Simulation summary

La6IrO12 [No. 148] | Boltzmann equation in r²SCAN | ratio of coherence conductivity κ_c to total lattice thermal conductivity κ_L at 300 K (BTE with the r2SCAN functional) 9.35 % | mean fractional phonon linewidth ⟨Γ/ω⟩ at T = 300 K from r²SCAN 2.5 %
Ag2CdGeTe4 [No. 82] | Boltzmann equation in r²SCAN+rVV10 | ratio of coherence conductivity κ_c to total lattice thermal conductivity κ_L at 300 K (BTE with the r2SCAN functional) 11.76 % | ratio of largest to smallest principal lattice thermal conductivity at 300 K from the phonon Boltzmann equation at the r²SCAN level 1.07 | r2SCAN BTE phonon thermal conductivity κ_ph in the direction of poorest heat conduction at 300 K 0.80 W/m-K | mean fractional phonon linewidth at T = 300 K from r²SCAN Boltzmann transport calculations 5.38 % | isotropically averaged lattice contribution to the thermal conductivity at 300 K (vdW-corrected r2SCAN) 0.835 W/m-K
Mg3VS4 [P63/mmc] | Boltzmann equation in r²SCAN+rVV10 | ratio of coherence conductivity κ_c to total lattice thermal conductivity κ_L at 300 K (BTE with the r2SCAN functional) 10.00 % | mean fractional phonon linewidth at T = 300 K from r²SCAN Boltzmann transport calculations 1.10 %
CaMgS2 [No. 166] | Boltzmann equation in r²SCAN | ratio of coherence conductivity κ_c to total lattice thermal conductivity κ_L at 300 K (BTE with the r2SCAN functional) 2.75 % | ratio of largest to smallest principal lattice thermal conductivity at 300 K from the phonon Boltzmann equation at the r²SCAN level 1.17 | r2SCAN BTE phonon thermal conductivity κ_ph in the direction of poorest heat conduction at 300 K 8.93 W/m-K | mean fractional phonon linewidth at T = 300 K from r²SCAN Boltzmann transport calculations 1.33 % | average lattice thermal conductivity at 300 K from the Boltzmann transport equation with r2SCAN 9.44 W/m-K